Task: estimate the PET-OMAD-S (machine-learned potential) result for BeHgZn3Se5 (Imm2).
Answer: unit cell volume (Z = 2) 447.0 Å³

Task: estimate the SevenNet-0+D3(BJ) (machine-learned potential) result for Bi2TeSe2 (Cm).
Answer: unit-cell volume (20 atoms) 604.0 Å³

Task: estimate the r2SCAN result for ScMgPt4Si2 (Amm2).
Answer: volume of the unit cell (Z = 2) 251.0 Å³ and volume per atom 15.69 Å³

Q: What does rVV10 give for HfVSe3Te (P3m1)?
A: The cell volume is 147.4 Å³, the number of atoms in the cell is 6 and the volume per atom is 24.56 Å³.

Q: What does r2SCAN give for intermetallic LiPrSn (P63mc)?
A: The volume of the unit cell (24 atoms) is 619.4 Å³.

Q: What does r2SCAN+rVV10 give for Ba20OTe19 (Cc)?
A: The conventional cell volume (160 atoms) is 6853 Å³ and the volume per atom is 42.83 Å³.

Q: What does GAM give for Hg4ZnSe4Te (Imm2)?
A: The volume of the conventional unit cell is 649.3 Å³, the number of formula units Z is 2 and the volume per atom is 32.47 Å³.

Q: What does r2SCAN+rVV10 give for CsY3Ga2Te4 (cesium yttrium gallium telluride) (P2/m)?
A: The cell volume (Z = 2) is 720.0 Å³.

Q: What does r2SCAN give for Zr6AgZn (Pm-3)?
A: The unit cell volume is 168.0 Å³ and the number of atoms in the cell is 8.

Q: What does PBEsol give for HfGe2SiO8 (Immm)?
A: The cell volume V (Z = 2) is 236.1 Å³.

Task: estimate the r2SCAN result for intermetallic VMnFeGa (P42/mmc) (remark: doubtful: the cell isn't fully relaxed).
Answer: volume of the unit cell 98.70 Å³ and number of formula units Z 2

Task: estimate the PBEsol result for intermetallic CoIn8 (P-62m).
Answer: volume of the conventional unit cell (Z = 1) 205.2 Å³ and volume per atom 22.80 Å³

Q: What does r2SCAN+D4 give for ZrO(SeO3) (Pnma)?
A: The volume of the unit cell is 357.1 Å³ and the number of atoms in the cell is 24.

Task: estimate the r2SCAN result for Lu3AlO6 (lutetium aluminum oxide) (R-3).
Answer: volume of the unit cell (hexagonal axes) 747.6 Å³ and number of atoms in the cell 60

Task: estimate the r2SCAN result for RbScPH (P63mc).
Answer: unit cell volume (8 atoms) 209.0 Å³

Q: What does PET-OMAD-S (machine-learned potential) give for tungsten diboride (Pmmn)?
A: The unit-cell volume (6 atoms) is 56.49 Å³.